Computed values

[DFT (r2SCAN)] Zr₃Tc₂Hg in No. 123: unit cell volume = 114.4 Å³, number of formula units Z = 1
[optB86b-vdW] V3Al in Pm-3n: unit cell volume (Z = 2) = 108.8 Å³
[r2SCAN+rVV10] LaRhBi₂ in No. 139: cell volume = 424.5 Å³, number of formula units Z = 4
[PBE+D3(BJ)] ReMoSe₂S₂ in No. 156: conventional cell volume (Z = 1) = 108.8 Å³
[DFT-PBEsol] HfTa₂C₃ in No. 11: cell volume V (Z = 2) = 135.9 Å³
[hybrid DFT (HSE06)] Au₂CdSnS₄ in No. 121: unit cell volume (Z = 2) = 387.0 Å³
[DFT (r2SCAN)] Sn4O(PO4)2 in P21/c: unit-cell volume = 975.6 Å³, number of atoms in the cell = 60
[r2SCAN+U] FeAl₄O₇ in No. 63: volume of the unit cell = 548.2 Å³, number of atoms in the cell = 48
[r2SCAN+rVV10] Cu₂HgSnTe₂Se₂ in No. 5: unit cell volume = 431.0 Å³, number of atoms in the cell = 16
[r2SCAN+rVV10] K₃Ru₂Br₉ in No. 176: volume of the conventional unit cell (28 atoms) = 803.6 Å³, volume per atom = 28.70 Å³
[DFT-PBE] NaH in No. 225: cell volume V (Z = 4) = 109.7 Å³
[r2SCAN+rVV10] NaH₂PO₄ in No. 9: unit-cell volume (32 atoms) = 308.2 Å³
[vdW-DF-cx] Sn₂Pb₃Si₃ in No. 35: unit cell volume (Z = 2) = 505.0 Å³, volume per atom = 31.56 Å³
[MS2] IrGaS in No. 31: unit cell volume (Z = 2) = 96.21 Å³
[DFT (r2SCAN)] La₄P₃Br in No. 65: volume of the conventional unit cell = 449.0 Å³, number of formula units Z = 2
[DFT-PBEsol] TiNb₄In in No. 65: volume of the conventional unit cell = 213.7 Å³, number of formula units Z = 2, volume per atom = 17.81 Å³
[r2SCANh] Ca₇Ga₁₆SiSe₁₆S₁₆ in No. 3: unit cell volume (Z = 1) = 1336 Å³
[DFT (r2SCAN)] BiHg₂F₇ in No. 8: unit-cell volume = 270.6 Å³, number of atoms in the cell = 20
[DFT (r2SCAN)] K₃Co₁₂Sn₂As₃₄ in No. 12: unit cell volume (102 atoms) = 1741 Å³
[DFT-PBE] cubic PbHfO3 in Pm-3m: unit cell volume = 71.78 Å³, number of formula units Z = 1
[hybrid DFT (HSE06)] Nowotny–Juza LiZnAs: volume of the unit cell = 208.8 Å³, number of atoms in the cell = 12, volume per atom = 17.40 Å³
[r2SCAN0] BeAg₂HfS₄ in No. 121: volume of the unit cell = 338.6 Å³, number of formula units Z = 2, volume per atom = 21.16 Å³
[r2SCAN+rVV10] Tl₃BaInI₆ in No. 107: unit cell volume (22 atoms) = 873.2 Å³, volume per atom = 39.69 Å³
[DFT (r2SCAN)] La₃BiS₆ in No. 148: volume of the unit cell (hexagonal axes, 60 atoms) = 1786 Å³
[PET-OMAD-S (machine-learned potential)] Ti₂NbMoAl₁₂ in No. 47: cell volume V (16 atoms) = 245.4 Å³
[DFT (r2SCAN)] PbTa₂O₇ in No. 15: unit cell volume (40 atoms) = 506.8 Å³, volume per atom = 12.67 Å³
[DFT (LDA)] ZrSiC₂ in No. 156: cell volume V (8 atoms) = 102.6 Å³
[r2SCAN+rVV10] MnRh₂Cd₄ in No. 123: conventional cell volume = 127.9 Å³, number of formula units Z = 1
[DFT-PBEsol] Ni5InCu4Bi2 in Cm: cell volume = 328.7 Å³, number of formula units Z = 2
[EAM (force field)] Co₂Pt₃Cu₇ in No. 65: conventional cell volume = 285.5 Å³, number of formula units Z = 2
[DFT (r2SCAN)] Pr₂AgSi₃ in No. 191: unit cell volume (Z = 2) = 262.3 Å³
[PBE+D3(BJ)] BiSbTe3 in R3m: conventional cell volume (hexagonal axes) = 488.4 Å³, number of formula units Z = 3